Na2IrAgH6 in P-3m1, trigonal by r²SCAN shifted to the HSE06 gap → onset of direct absorption at 1 per μm 3.77 eV, calculated onset above band gap 0.49 eV, onset of direct absorption at 10 per μm 4.52 eV, direct absorption at 589 nm 0.00 per μm, efficiency of an ideal solar cell 0.5 μm thick by direct absorption 0.5 %
BaAc2MnS5 in I4/mcm, tetragonal by r²SCAN+rVV10 shifted to the HSE06 gap → onset of direct absorption at 1 per μm 2.89 eV, calculated onset above band gap 0.27 eV, onset of direct absorption at 10 per μm 3.50 eV, direct absorption at 589 nm 0.00 per μm, efficiency of an ideal solar cell 0.5 μm thick by direct absorption 5.6 %